First-principles data

KCuVN2 (potassium copper vanadium nitride) (space group P-4m2)
functional: PBEsol
cell volume (5 atoms): 74.86 Å³

BaSO4 (space group I41/amd)
functional: r2SCAN
cell volume (24 atoms): 346.1 Å³
volume per atom: 14.42 Å³

AcBi3Fe4O12 (actinium bismuth iron oxide) (space group Pm)
functional: r2SCAN+U
cell volume: 245.0 Å³
number of atoms in the cell: 20

natron (Na2CO3·10H2O)
functional: r2SCAN+rVV10
cell volume (144 atoms): 1215 Å³

rhombohedral KNbO3
functional: PBEsol
cell volume (hexagonal axes): 192.1 Å³
number of formula units Z: 3
volume per atom: 12.81 Å³

Y2CuZnP2O2 (space group P-4m2)
functional: r2SCAN+rVV10
cell volume (Z = 1): 125.2 Å³

KTiF5 (potassium titanium fluoride) (space group Ima2)
functional: r2SCAN
cell volume (28 atoms): 407.4 Å³

MnNi2O4 (manganese nickel oxide) (space group Fd-3m)
functional: SevenNet-l3i5 (machine-learned potential)
remark: not the ground state
cell volume: 583.2 Å³
number of formula units Z: 8

RuCuF6 (space group P-31c)
functional: r2SCAN
cell volume: 190.7 Å³
number of atoms in the cell: 16

Sc3Se2S2 (space group C2/m)
functional: r2SCAN
cell volume: 298.5 Å³
number of formula units Z: 2

AuSn4Sb5 (gold tin antimonide) (space group Fmmm)
functional: HSE06
cell volume: 1097 Å³
number of formula units Z: 4

YNiGe2 (yttrium nickel germanide) (space group Cmcm)
functional: PBEsol
cell volume (16 atoms): 276.0 Å³
volume per atom: 17.25 Å³

Y-Cr-In compound Y12Cr6In (space group R-3)
functional: PBE
cell volume (hexagonal axes, Z = 3): 1498 Å³
volume per atom: 26.28 Å³

VBC (space group P-6m2)
functional: LDA
cell volume: 21.92 Å³
number of formula units Z: 1

MgInAlO4 (space group P2/m)
functional: r2SCAN
cell volume: 155.5 Å³
number of formula units Z: 2

Rb-Ba-Hg-Bi compound RbBaHgBi (space group F-43m)
functional: PBEsol
cell volume: 592.2 Å³
number of atoms in the cell: 16
volume per atom: 37.01 Å³

Mg3SOSe (space group Cc)
functional: PBEsol
cell volume (24 atoms): 461.1 Å³

Li2BaPbF6 (lithium barium lead fluoride) (space group Fm-3m)
functional: HSE06
cell volume: 490.4 Å³
number of atoms in the cell: 40

UCoGa5 (space group P4/mmm)
functional: LDA
cell volume (Z = 1): 112.0 Å³
volume per atom: 16.01 Å³

Sc-Zr-Pt compound ScZrPt4 (space group F-43m)
functional: PBEsol
cell volume (24 atoms): 409.5 Å³

Tl2Si4O9 (space group P63/m)
functional: r2SCAN
cell volume: 375.3 Å³
number of atoms in the cell: 30

Ni2AuIn (space group P6mm)
functional: PET-OMat-S (machine-learned potential)
cell volume (Z = 3): 200.1 Å³

Ru-Rh-Sn compound Ru3RhSn8 (space group P422)
functional: PBEsol
cell volume (Z = 1): 231.2 Å³
volume per atom: 19.26 Å³

KMgAsO4 (space group I-4)
functional: TM
cell volume: 244.2 Å³
number of formula units Z: 2
volume per atom: 17.44 Å³